Computed values

| formula | space group | theory | remark | result |
|---|---|---|---|---|
| Cu2 In1 Mn1 | Fm3̄m, cubic | DFT-LDA | - | unit cell volume 220.3 Å³; number of atoms in the cell 16; volume per atom 13.77 Å³ |
| B2 Be7 C3 | R3m, rhombohedral | DFT (PBE) | - | unit cell volume (hexagonal axes) 243.7 Å³; number of atoms in the cell 36 |
| Cd1 Hg3 Se2 Te2 | Cm, monoclinic | Stillinger-Weber (force field) | - | volume of the conventional unit cell 492.1 Å³; number of formula units Z 2 |
| rock salt LaP | Fm3̄m, cubic | revPBE+D3 | - | unit cell volume 212.0 Å³; number of formula units Z 4 |
| S8 Sc5 Zr2 | I4/mmm, tetragonal | r²SCAN+rVV10 | - | unit cell volume (30 atoms) 555.0 Å³; volume per atom 18.50 Å³ |
| Cu4 N4 Sn1 | P4̄3m, cubic | DFT (PBE) | - | conventional cell volume 111.1 Å³; number of atoms in the cell 9 |
| Br1 Er1 O1 | P4/nmm, tetragonal | r²SCAN+rVV10 | - | unit cell volume 117.5 Å³; number of atoms in the cell 6 |
| tetragonal Mo₂N | - | DFT (PBEsol) | - | volume of the unit cell (Z = 4) 141.0 Å³ |
| LaCuZnGa2 | I-4m2 | DFT-LDA | - | volume of the unit cell (Z = 2) 179.2 Å³; volume per atom 17.92 Å³ |
| AuCu3-type LaPb₃ | - | DFT (r2SCAN) | - | conventional cell volume 121.2 Å³; number of formula units Z 1 |
| Ge6 Hf1 Si5 | C2, monoclinic | DFT (PBE) | - | cell volume (24 atoms) 561.9 Å³; volume per atom 23.41 Å³ |
| K1 Li1 Nb2 O6 | R3, rhombohedral | AM05 | doubtful | volume of the conventional unit cell (hexagonal axes) 380.1 Å³; number of formula units Z 3 |
| Ca2 Cu1 Ge4 Zn11 | I4/mmm, tetragonal | PET-OMat-S (machine-learned potential) | - | unit cell volume (36 atoms) 624.5 Å³ |
| Ge1 Mn2 | P6̄2m, hexagonal | DFT (PBEsol) | - | unit cell volume 119.3 Å³; number of atoms in the cell 9 |
| Mg4 O3 S5 | R3, rhombohedral | DFT (PBEsol) | - | unit cell volume (hexagonal axes, Z = 3) 530.7 Å³ |
| In1 V3 | Pm3̄n, cubic | DFT (r2SCAN) | - | volume of the conventional unit cell 128.2 Å³; number of formula units Z 2 |
| Ca2 O4 Si1 | Pbam, orthorhombic | SevenNet-0 (machine-learned potential) | - | cell volume V 157.7 Å³; number of atoms in the cell 14 |
| Au6 Pd1 Zn1 | I4/mmm, tetragonal | PET-MAD-S 1.6 (machine-learned potential) | - | conventional cell volume 270.0 Å³; number of atoms in the cell 16 |
| Ag1 Cd1 O4 V1 | P1, triclinic | DFT (r2SCAN) | - | cell volume (14 atoms) 195.6 Å³ |
| Pd5 V1 | Cmmm, orthorhombic | DFT (r2SCAN) | - | volume of the unit cell (12 atoms) 176.5 Å³ |
| Mo1 Ti1 | Amm2, orthorhombic | SevenNet-0 (machine-learned potential) | - | volume of the unit cell (Z = 8) 257.5 Å³ |
| C3 I6 O1 Y7 | Pmma, orthorhombic | r²SCAN+rVV10 | - | volume of the unit cell (Z = 2) 935.7 Å³; volume per atom 27.52 Å³ |
| La1 Rh1 Sn3 | I4mm, tetragonal | DFT (r2SCAN) | - | unit cell volume 250.9 Å³; number of formula units Z 2; volume per atom 25.09 Å³ |
| ordered BeSiP₁.₅Sb₀.₅ | C2, monoclinic | DFT (PBEsol) | - | cell volume V 290.1 Å³; number of atoms in the cell 16 |
| Na2 S2 Se1 Te1 Y2 | Amm2, orthorhombic | hybrid DFT (HSE06) | - | cell volume 400.7 Å³; number of formula units Z 2 |
| Ag1 Cl8 Na2 Sn1 | P1̄, triclinic | r²SCAN+rVV10 | - | cell volume (Z = 1) 299.6 Å³ |
| F6 K2 Tl1 V1 | Fm3̄m, cubic | DFT (PBE) | - | unit cell volume 767.2 Å³; number of formula units Z 4 |
| Si2 Sr1 | Pnma, orthorhombic | DFT (PBEsol) | - | unit cell volume (24 atoms) 590.8 Å³ |
| Br1 H4 K5 | R3̄m, rhombohedral | PET-MAD-S 1.6 (machine-learned potential) | - | cell volume (hexagonal axes) 759.2 Å³; number of formula units Z 3 |
| Nb3 Se6 Y1 | P6₃/mcm, hexagonal | DFT (r2SCAN) | - | cell volume V 458.0 Å³; number of formula units Z 2; volume per atom 22.90 Å³ |
| Rb2 Te3 | Pnma, orthorhombic | r²SCAN+rVV10 | - | conventional cell volume (20 atoms) 799.2 Å³ |
| Ni11 O13 Zn2 | Immm, orthorhombic | r²SCAN+U | - | cell volume (Z = 2) 480.5 Å³ |